Calculated properties

Ba4As2Se (I-42d); r2SCAN; conventional cell volume: 993.4 Å³; number of formula units Z: 4